First-principles data

Q: What does r2SCAN+U give for Co2(TeO3)F2 (space group Pnma)?
A: The magnetic moment is 0.00 μB/atom.

Task: estimate the HSE06 + SOC result for electron carriers in lanthanum scandate (LaScO₃) (space group R3̄c).
Answer: Seebeck coefficient at 900 K (doping 1e+18 per cm³) -723 μV/K, Seebeck coefficient at 900 K (doping 1e+19 per cm³) -525 μV/K, Seebeck coefficient at 900 K (doping 1e+20 per cm³) -334 μV/K and Seebeck coefficient at 900 K (doping 1e+21 per cm³) -176 μV/K

Q: What does r2SCAN with HSE06 band edges give for the point defect Be_{Al} in kappa-alumina (Wyckoff site 4a, x = 0.18, y = 0.35, z = 0.2) (remark: further charges may be stable)?
A: The zero phonon line (electron capture at charge 0) is 5.37 eV, the relaxation energy (electron capture at charge 0) is 1.40 eV, the mean phonon energy (electron capture at charge 0) is 80 meV, the lower bound on the Huang Rhys factor (electron capture at charge 0) is 17.5, the classical barrier to nonradiative capture (electron capture at charge 0) is 2.82 eV and the emission peak if radiative (electron capture at charge 0) is 3.97 eV.

Q: What does HSE give for O₈SnZr₃ (space group P2)?
A: The formation energy is -3.08 eV/atom.

Task: estimate the r²SCAN result for Ga₂Pt₉Ta (space group P4/mmm).
Answer: resistivity times mean free path along worst axis 23.6 ×10⁻¹⁶ Ω m²

Q: What does r2SCAN + SOC give for MnNi₃ScZr (space group R3m)?
A: The orbital moments (spins along a, Ni) is 0.020 μB.

Task: estimate the r²SCAN result for melt-quenched amorphous Co₀.₈₃Nb₀.₀₆Ta₀.₀₆Zr₀.₀₅ (remark: a learned potential made the glass).
Answer: density 9.49 g/cm³

Task: estimate the r²SCAN result for C₂ScTe₂Y₃ (space group P3m1) (same cell size and shape as Y₃ScC₂Se₂) (remark: doubtful).
Answer: resistivity from phonons at 300 K (in the basal plane) 38.65 μΩ cm, resistivity from phonons at 300 K (along c) 111.8 μΩ cm, electron-phonon coupling constant λ 0.180 and electrons' mean free path at 300 K 13.16 nm

Task: estimate the r2SCAN+rVV10 result for glassy aluminum silicon oxynitride (Si/(Al+Si) = 0.44, N/(N+O) = 0.5) (remark: a learned potential made the glass).
Answer: density 3.03 g/cm³

Q: What does r²SCAN give for kyawthuite (bismuth antimonate)?
A: The formation energy is -1.52 eV/atom.

Task: estimate the r²SCAN result for rhombohedral YOF (space group R-3m).
Answer: rms displacement along one axis (O, 0 K) 5.3 pm, rms displacement along one axis (O, 300 K) 7.4 pm, rms displacement along one axis (F, 0 K) 6.0 pm, rms displacement along one axis (F, 300 K) 9.0 pm, rms displacement along one axis (Y, 0 K) 3.4 pm and rms displacement along one axis (Y, 300 K) 6.3 pm

Q: What does HSE06@PBE give for the (110) surface plane of rubidium hexafluorosilicate (Rb₂SiF₆) (space group Fm3̄m) (film thickness 8.9 Å)?
A: The surface electron affinity is 1.23 eV.

Q: What does r2SCAN + SOC give for electron carriers in C₁₀H₁₂N₂O₄Zn (space group P2/c) (remark: The electrons are so heavy that they may hop rather than move in bands, which the calculation assumes)?
A: The Seebeck coefficient at 600 K (doping 1e+18 per cm³) is -750 μV/K, the Seebeck coefficient at 600 K (doping 1e+19 per cm³) is -552 μV/K, the Seebeck coefficient at 600 K (doping 1e+20 per cm³) is -353 μV/K and the Seebeck coefficient at 600 K (doping 1e+21 per cm³) is -151 μV/K.

Task: estimate the r2SCAN+rVV10 result for Cs5Au2HCl (space group Cmcm).
Answer: mean Bader charge (Cs) 0.72 e, mean Bader charge (Au) -1.00 e, mean Bader charge (H) -0.75 e and mean Bader charge (Cl) -0.86 e

Task: estimate the r²SCAN result for FMoNb₁₅O₄₀ (space group C2).
Answer: field gradient Vzz (Mo) 6.58 ×10²¹ V/m², field gradient's asymmetry (Mo) 0.25, quadrupole coupling size (Mo) 3.50 MHz, highest NQR line (Mo) 1.04 MHz, field gradient Vzz (F) 9.28 ×10²¹ V/m² and field gradient's asymmetry (F) 0.30

Q: What does r²SCAN give for a (101)-oriented Co₂GaY₆ surface (space group Immm) (Ga termination above YCo)?
A: The work function is 3.61 eV.

Task: estimate the r2SCAN+rVV10 result for Cs3Rb5H8 (space group R-3m).
Answer: electrons per atom (filled shells, Cs 5p) 6.0, band centre from the valence band top (filled shells, Cs 5p) -8.39 eV, electrons per atom (filled shells, Rb 4p) 6.0, band centre from the valence band top (filled shells, Rb 4p) -10.78 eV, electrons per atom (filled shells, H 1s) 1.6 and band centre from the valence band top (filled shells, H 1s) -0.69 eV

Q: What does r²SCAN give for CaSc₂Se₃ (space group P3̄m1)?
A: The least plasma energy over polarisations is 1.11 eV, the ratio of the second-greatest to the greatest of the three principal plasma energies is 1, the share of sunlight that a flat surface absorbs is 52 %, the transmittance of daylight through a film 10 nm thick is 85 %, the plasmonic quality −ε1/ε2 at 633 nm is 1.01 and the reflectance at 633 nm is 44 %.

Task: estimate the r²SCAN result for Ag₃Co₆Ru (space group P3m1).
Answer: formation energy 0.27 eV/atom

Task: estimate the r2SCAN with HSE06 band edges result for the point defect Inᵢ in orthorhombic lanthanum indate (space group Pnma) (growth conditions giving the lowest defect formation energy) (remark: further charges may be stable).
Answer: formation energy with Fermi level at valence band top (charge +3) -3.03 eV and formation energy with Fermi level at valence band top (charge +1) 3.07 eV

Q: What does r²SCAN give for OPtTi₂Zr (space group I4/mcm)?
A: The calculated band gap is 0.00 eV.

Task: estimate the r²SCAN result for the 193Ir Mössbauer effect in B₄FeIr₄Y₂ (space group Fmmm).
Answer: mean isomer shift against Ir metal 0.36 mm/s

Task: estimate the r2SCAN+U result for FeO₆RaTe (space group P312).
Answer: magnetic moment 0.44 μB/atom

Q: What does r²SCAN give for Ba₂I₂MgSe₂ (space group I4/mmm)?
A: The hole mass (harmonic mean over directions) is 0.707 m_e.